{"formula": "BaGaN", "sg": "Pmma, No. 51", "xc": "r2SCAN+rVV10", "ρλ along the worst axis [×10⁻¹⁶ Ω m²]": 114}
{"formula": "MgAuZn3", "sg": "P2_1/m, No. 11", "xc": "r2SCAN meta-GGA", "ρλ along the worst axis [×10⁻¹⁶ Ω m²]": 13.8}
{"formula": "MgRu2O6", "sg": "P321, No. 150", "xc": "r2SCAN meta-GGA", "ρλ along the worst axis [×10⁻¹⁶ Ω m²]": 341, "current spin polarization [%]": 30}
{"formula": "Ca3CuGa3", "sg": "C2/m, No. 12", "xc": "r2SCAN meta-GGA", "ρλ along the worst axis [×10⁻¹⁶ Ω m²]": 32.3}
{"formula": "Sc6ZnIn5", "sg": "Cmmm", "xc": "r2SCAN meta-GGA", "ρλ along the worst axis [×10⁻¹⁶ Ω m²]": 31.0}
{"formula": "Ca2Pd12P7", "sg": "P-3, No. 147", "xc": "r2SCAN meta-GGA", "ρλ along the worst axis [×10⁻¹⁶ Ω m²]": 25.7}
{"formula": "ZrMn10Si2", "sg": "P2_1, No. 4", "xc": "r2SCAN meta-GGA", "ρλ along the worst axis [×10⁻¹⁶ Ω m²]": 54.2, "current spin polarization [%]": -18}
{"formula": "Zr4Ni3Al16", "sg": "P4/mmm, No. 123", "xc": "r2SCAN meta-GGA", "ρλ along the worst axis [×10⁻¹⁶ Ω m²]": 19.7}
{"formula": "La2Rh3AuGe4", "sg": "P-4m2, No. 115", "xc": "r2SCAN meta-GGA", "ρλ along the worst axis [×10⁻¹⁶ Ω m²]": 39.6}
{"formula": "Ni14GaAs", "sg": "P4/mmm", "xc": "r2SCAN meta-GGA", "ρλ along the worst axis [×10⁻¹⁶ Ω m²]": 11.8, "current spin polarization [%]": 40}
{"formula": "La6Ag2Zn", "sg": "P-3m1", "xc": "r2SCAN meta-GGA", "ρλ along the worst axis [×10⁻¹⁶ Ω m²]": 23.8}
{"formula": "CuNb4Se8", "sg": "C2/m", "xc": "r2SCAN+rVV10", "ρλ along the worst axis [×10⁻¹⁶ Ω m²]": 173}
{"formula": "VFe3Co2", "sg": "C2/m, No. 12", "xc": "r2SCAN meta-GGA", "ρλ along the worst axis [×10⁻¹⁶ Ω m²]": 21.2, "current spin polarization [%]": 9}
{"formula": "Er2CdGe2", "sg": "P4/mbm, No. 127", "xc": "r2SCAN meta-GGA", "ρλ along the worst axis [×10⁻¹⁶ Ω m²]": 39.8}
{"formula": "Sr3Ag2Au", "sg": "Cmmm, No. 65", "xc": "r2SCAN meta-GGA", "ρλ along the worst axis [×10⁻¹⁶ Ω m²]": 12.7}
{"formula": "La2Rh4ZnSi3", "sg": "P-4m2, No. 115", "xc": "r2SCAN meta-GGA", "ρλ along the worst axis [×10⁻¹⁶ Ω m²]": 35.0}
{"formula": "La2AlGe2", "sg": "C2/m", "xc": "r2SCAN meta-GGA", "ρλ along the worst axis [×10⁻¹⁶ Ω m²]": 57.7}
{"formula": "Ag6S2F", "sg": "C2/m, No. 12", "xc": "r2SCAN meta-GGA", "ρλ along the worst axis [×10⁻¹⁶ Ω m²]": 245}
{"formula": "Pd8Ga2B", "sg": "C2/m, No. 12", "xc": "r2SCAN meta-GGA", "ρλ along the worst axis [×10⁻¹⁶ Ω m²]": 15.4}
{"formula": "Sr3Mg2Sn9", "sg": "Immm, No. 71", "xc": "r2SCAN meta-GGA", "ρλ along the worst axis [×10⁻¹⁶ Ω m²]": 25.9}
{"formula": "Zr2CoZn", "sg": "P4/mmm", "xc": "r2SCAN meta-GGA", "ρλ along the worst axis [×10⁻¹⁶ Ω m²]": 33.7}
{"formula": "Zr2TiNi3PdAs4", "sg": "Pm, No. 6", "xc": "r2SCAN meta-GGA", "ρλ along the worst axis [×10⁻¹⁶ Ω m²]": 143}
{"formula": "Pd9Au2Bi", "sg": "P4/mmm, No. 123", "xc": "r2SCAN meta-GGA", "ρλ along the worst axis [×10⁻¹⁶ Ω m²]": 19.0}
{"formula": "Ta4Rh5Ir", "sg": "P-1, No. 2", "xc": "r2SCAN meta-GGA", "ρλ along the worst axis [×10⁻¹⁶ Ω m²]": 19.1}
{"formula": "TaPt9Sn2", "sg": "P4/mmm, No. 123", "xc": "r2SCAN meta-GGA", "ρλ along the worst axis [×10⁻¹⁶ Ω m²]": 39.5}
{"formula": "VFe2Rh", "sg": "P4/mmm, No. 123", "xc": "r2SCAN meta-GGA", "ρλ along the worst axis [×10⁻¹⁶ Ω m²]": 10.5, "current spin polarization [%]": -53}
{"formula": "La3YPt8", "sg": "R3m, No. 160", "xc": "r2SCAN meta-GGA", "ρλ along the worst axis [×10⁻¹⁶ Ω m²]": 32.8}
{"formula": "VCo15Ni4", "sg": "P4/mmm, No. 123", "xc": "r2SCAN meta-GGA", "ρλ along the worst axis [×10⁻¹⁶ Ω m²]": 15.9, "current spin polarization [%]": 26}
{"formula": "Y3Ni3Ir", "sg": "Cmcm, No. 63", "xc": "r2SCAN meta-GGA", "ρλ along the worst axis [×10⁻¹⁶ Ω m²]": 37.5}
{"formula": "ZnHf3N2", "sg": "P6_3/mmc, No. 194", "xc": "r2SCAN meta-GGA", "ρλ along the worst axis [×10⁻¹⁶ Ω m²]": 17.5}
{"formula": "CaY3Ru", "sg": "P21/m", "xc": "r2SCAN meta-GGA", "ρλ along the worst axis [×10⁻¹⁶ Ω m²]": 36.5, "current spin polarization [%]": 15}
{"formula": "RuRh2PtGa4", "sg": "R-3m, No. 166", "xc": "r2SCAN meta-GGA", "ρλ along the worst axis [×10⁻¹⁶ Ω m²]": 19.7}